Formula  Symmetry  System  observed  Method  Remark  Result
trigonal BiSiTe3  P-31m  As(Te) defect  -  HSE06  -  transition level above valence band (0/-1) 0.02 eV; transition level below conduction band (0/-1) 1.16 eV
tetragonal zirconium titanium silicide (ZrTiSi)  I4/mmm  -  -  SCAN  -  formation energy -0.80 eV/atom
RbSrCl3  Pm-3m  -  -  r2SCAN+rVV10  -  bulk modulus 24 GPa
B6P  R-3m  (01-12) surface, ending in B over 2 B  -  r²SCAN  -  calculated gap at face 2.22 eV
Fm-3m Pb(110) on P-43n Ag3PO4(110)  -  -  -  r2SCAN+rVV10 with HSE06 band edges  this method failed a lab check: a barrier's change between two metals on one substrate  electron barrier 0.239 eV; hole barrier 1.53 eV
tetragonal lanthanum indium germanide (La2InGe2)  P4/mbm  -  -  r²SCAN  -  volume 26.6 Å³/atom
W2Ir5Pd  Amm2  -  -  r²SCAN  -  interband ε2 (3 eV) 34; interband ε2 (5 eV) 13
tetragonal ordered CuGa0.5Al0.5Se2  I-4  -  CuGa0.5Al0.5Se2 (alloy): band gap 2.21 eV (single crystal, 10 K, from A exciton series, wavelength-modulated reflectivity)  r²SCAN  -  calculated band gap 0.98 eV
tetragonal La-Cu-Ga-Al compound La2Cu3GaAl4  P-4m2  -  -  r²SCAN  -  electrons per atom (filled shells, La 5d) 2.3; band centre from the Fermi level (filled shells, La 5d) -2.06 eV; electrons per atom (filled shells, La 4f) 0.1; band centre from the Fermi level (filled shells, La 4f) -1.68 eV; electrons per atom (filled shells, Cu 3d) 9.7; band centre from the Fermi level (filled shells, Cu 3d) -3.32 eV
tetragonal Ti-V-Pt compound Ti3VPt12  P4/mmm  -  -  r²SCAN  -  states at Fermi level with spin-orbit coupling 0.36 per eV per atom; cohesive energy with spin-orbit coupling 5.82 eV/atom
C12H13F3N2O5  P1  -  -  r2SCAN+rVV10  -  electrons per atom (filled shells, C 2p) 2.5; band centre from the valence band top (filled shells, C 2p) -5.77 eV; electrons per atom (filled shells, H 1s) 0.6; band centre from the valence band top (filled shells, H 1s) -6.42 eV; electrons per atom (filled shells, O 2p) 4.7; band centre from the valence band top (filled shells, O 2p) -3.85 eV
tetragonal lanthanum zinc oxide (La4Zn2O)  I4/mmm  -  -  r²SCAN  -  magnetic moment 0.00 μB/atom
tetragonal hafnium iron aluminum boride (Hf2Fe5AlB2)  P4/mbm  -  -  r²SCAN  -  states at the Fermi level 0.61 per eV per atom
tetragonal copper aluminum selenide (Cu3AlSe4)  I-42m  -  -  r2SCAN+rVV10  -  shear modulus 18 GPa; Young's modulus 49 GPa
monoclinic strontium titanium trioxide  P21/m  -  -  r²SCAN  -  mean distance from the Sr site to its 5 nearest neighbours 2.497 Å
rhombohedral sodium molybdenum selenide (NaMo6Se8)  R-3  double counting: fixed, kelvin: 600  -  PBEsol+DMFT at 600 K with a fixed double counting  -  magnetic ions' share of the states at the poorer edge of the gap by DMFT, taken as 0 if there is no gap or a wide band sets it 0.00 %
monoclinic silver gold phosphide (AgAuP3)  C2/m  electron carriers  -  r2SCAN + spin-orbit coupling  The undoped crystal's own electrons and holes change the coefficient by 10 μV/K or more up to 10¹⁸ per cm³ at 300 K, up to 10¹⁹ at 600 K and up to 10¹⁹ at 900 K, and the second set's often at heavier doping and lower temperature too. Those values hang on the gap, and on giving electrons and holes the same relaxation time. r2SCAN usually makes a gap too narrow. HSE06 gives these bands a gap of 0.56 eV  Seebeck coefficient at 900 K (doping 1e+18 per cm³) -93 μV/K; Seebeck coefficient at 900 K (doping 1e+19 per cm³) -155 μV/K; Seebeck coefficient at 900 K (doping 1e+20 per cm³) -150 μV/K
Zn4Se3S  P-43m  interstitial S  -  r2SCAN with HSE06 band edges  -  unpaired electrons (charge +1) 1; unpaired electrons (charge 0) 0.00; unpaired electrons (charge -2) 0.00
AlB2-type yttrium disilicide  -  -  -  BEEF-vdW  -  density of states within about 0.4 eV of the Fermi level 0.536 states/eV per atom
CmH2Br  R-3m  -  -  r2SCAN+rVV10  -  electron density of states mass 10 m_e; effective density of conduction states at 300 K 7.9e+20 per cm³; distance to the next conduction band of its spin 0.01 eV; hole mass 0.59 m_e; hole density of states mass 1.2 m_e; effective density of valence states at 300 K 3.4e+19 per cm³
Fe2Pt3Pd7  C2/m  -  -  HSE12s  -  volume 14.7 Å³/atom
Aea2 Si2CN4(100) on Fm-3m SrTe(100)  -  -  -  r2SCAN+rVV10  -  work of separation 0.593 J/m²; shortest distance across 2.55 Å; interface dipole 0.362 eV
hexagonal NaNb2CS2  P63/mmc  spin-orbit: if heavy  -  isotropic Eliashberg theory in r2SCAN  -  superconducting temperature by isotropic Eliashberg theory in r2SCAN, with any correction for spin-orbit coupling 3.0 K
rhombohedral Ga2AsTe  R-3m  -  -  r²SCAN  -  formation energy -0.15 eV/atom
monoclinic Pd-Pt-Zn compound Pd2Pt3Zn2  C2/m  -  -  r²SCAN  -  electrons per atom (filled shells, Pd 4d) 9.4; band centre from the Fermi level (filled shells, Pd 4d) -2.87 eV; electrons per atom (filled shells, Pt 5d) 9.1; band centre from the Fermi level (filled shells, Pt 5d) -3.11 eV; electrons per atom (filled shells, Zn 3d) 10; band centre from the Fermi level (filled shells, Zn 3d) -7.27 eV
hexagonal hafnium telluride (HfTe)  P-6m2  -  -  LDA  -  density of states within about 0.4 eV of the Fermi level 0.220 states/eV per atom
cubic C(100)/Y2GeO5(110)  -  -  -  r2SCAN+rVV10 with HSE06 band edges  -  valence offset (film less substrate) 3.34 eV; conduction offset (film less substrate) 2.78 eV
rhombohedral MgZn3Si3As6S  R3  -  -  r2SCANh  -  electronic permittivity 8.68; lowest optical vibration at Γ 87 cm⁻¹; highest vibration at Γ, with the longitudinal shift 421 cm⁻¹
tetragonal ruthenium aluminum germanide (Ru5Al4Ge)  P4/mmm  -  -  r²SCAN  -  mean Bader basin volume (Ru) 20.3 Å³; mean Bader basin volume (Al) 5.0 Å³; mean Bader basin volume (Ge) 11.6 Å³
TiO2(100) [P42/mnm]/Te2SO7(010)  -  -  -  r2SCAN+rVV10 with HSE06 band edges  -  valence offset (film less substrate) 1.76 eV; conduction offset (film less substrate) 0.314 eV
cubic Li-Mg-Ga compound LiMg2Ga  Fm-3m  electron carriers  -  r2SCAN + spin-orbit coupling  The undoped crystal's own electrons and holes change the coefficient by 10 μV/K or more up to 10²¹ per cm³ at 300 K, up to 10²¹ at 600 K and up to 10²¹ at 900 K, and the second set's often at heavier doping and lower temperature too. Those values hang on the overlap, and on giving electrons and holes the same relaxation time. r2SCAN can close a real gap. HSE06 gives these bands no gap  highest power factor over relaxation time (300 K) 0.69 ×10¹⁰ W/(m K² s); highest power factor over relaxation time (600 K) 2.3 ×10¹⁰ W/(m K² s); highest power factor over relaxation time (900 K) 5.1 ×10¹⁰ W/(m K² s)
InSnSiOx glass (In:Sn:Si = 59:23:18)  -  -  -  r2SCAN with HSE06's shift  a learned potential made the glass  refractive index at 633 nm 1.993